* ScO2 (C2/m), S on O's site, site 4i at 0.4 0 0.55, in equilibrium with the phases into which the crystal would decompose: r2SCAN with HSE06 band edges E_form (E_F at midgap) 9.06 eV
* ordered Sr₀.₅Ca₀.₅Te₀.₅Se₀.₅ (R3m), antisite Ca on the Sr sublattice (Ca_Sr), in the growth that favours it most: r2SCAN+rVV10 with HSE06 band edges E_form (E_F at midgap) -0.02 eV
* Al₂O₄Sr (P2₁), substitutional La on the Sr site (La_Sr), site 2a at 0.2 0 0.03, in the growth that favours it most: r2SCAN with HSE06 band edges (remark: further charges may be stable) E_form (E_F at midgap) -1.11 eV
* zinc-blende CdTe (F-43m), N on Te's site, in the growth that favours it most: r2SCAN+rVV10 with HSE06 band edges E_form (E_F at midgap) 2.82 eV
* BrCuO₂Sr₂ (R3̄m), missing Sr atom (v_Sr), in the growth that favours it most: r2SCAN with HSE06 band edges E_form (E_F at midgap) 2.17 eV
* stannite-type Cu₂HgSiTe₄, substitutional La on the Hg site (La_Hg), in the growth that favours it most: r2SCAN+rVV10 with HSE06 band edges E_form (E_F at midgap) 1.91 eV
* ordered Mg₀.₁₂₅Cd₀.₈₇₅O (P3m1), missing Mg atom (v_Mg), in the growth that favours it most: r2SCAN with HSE06 band edges (remark: further charges may be stable) E_form (E_F at midgap) 4.54 eV
* La₂MgTe₅Zn (Cmc2₁), substitutional Li on the Zn site (Li_Zn), in the growth that favours it most: r2SCAN+rVV10 with HSE06 band edges E_form (E_F at midgap) 0.27 eV
* As₂₂Ba₁₃Si₆Sn₈ (I4̄2m), substitutional P on the Si site (P_Si), site 4d at 0 0.5 0.25, in the growth that favours it most: r2SCAN+rVV10 with HSE06 band edges (remark: further charges may be stable) E_form (E_F at midgap) 0.79 eV
* AgO₅PSn (C2/c), native Sn interstitial (Snᵢ), in equilibrium with the phases into which the crystal would decompose: r2SCAN with HSE06 band edges (remark: further charges may be stable) E_form (E_F at midgap) 5.33 eV
* Pt₂Se₃Tl (P3̄m1), missing Se atom (v_Se), in the growth that favours it most: r2SCAN with HSE06 band edges (remark: further charges may be stable) E_form (E_F at midgap) 1.74 eV
* AlCdSSb (R3m), missing Cd atom (v_Cd), in the growth that favours it most: r2SCAN+rVV10 with HSE06 band edges (remark: further charges may be stable) E_form (E_F at midgap) 1.88 eV